DFT results

With PET-OMat-S (machine-learned potential), we obtain for Pd2AgSn2 (P-3m1) a volume of the unit cell (Z = 1) of 101.8 Å³. With DFT (PBEsol), we obtain for ZrS2 (P4_2/nmc, no. 137) a volume of the unit cell of 120.2 Å³ and a number of formula units Z of 2. With r2SCAN meta-GGA, we obtain for ZnCr4N3 (C2/m, no. 12) a volume of the unit cell (16 atoms) of 165.8 Å³ and a volume per atom of 10.36 Å³. With vdW-DF3-opt2, we obtain for GdPt2 (Fd-3m, no. 227) a volume of the unit cell of 451.9 Å³ and a number of atoms in the cell of 24. Calculations on TaSi2 (I4/mmm) with DFT (PBE) yield a volume of the unit cell of 88.59 Å³, a number of formula units Z of 2 and a volume per atom of 14.77 Å³. Calculations on monoclinic wolframite ScNbO4 with DFT (PBEsol) yield a volume of the unit cell (12 atoms) of 138.1 Å³ and a volume per atom of 11.51 Å³. Calculations on BaS2O (Aea2, no. 41) with DFT (PBEsol) yield a volume of the unit cell (Z = 4) of 413.7 Å³. With DFT (PBEsol), we obtain for LaRh2AsP (I4mm, no. 107) a volume of the unit cell (10 atoms) of 176.6 Å³ and a volume per atom of 17.66 Å³. With PET-OMat-S (machine-learned potential), we obtain for Ga6InAs3Sb4 (R3m, no. 160) a volume of the unit cell (hexagonal axes) of 1187 Å³, a number of formula units Z of 3 and a volume per atom of 28.25 Å³. With r2SCAN meta-GGA, we obtain for Li2AgPbF8 (Cmmm, no. 65) a volume of the unit cell (Z = 2) of 304.3 Å³. With PET-OMat-S (machine-learned potential), we obtain for Fe2PtPdSi2 (P4mm, no. 99) a volume of the unit cell of 79.03 Å³ and a number of atoms in the cell of 6. With PBEsol+D3(BJ), we obtain for K3TeF (Pm-3m, no. 221) a volume of the unit cell of 133.0 Å³ and a number of formula units Z of 1.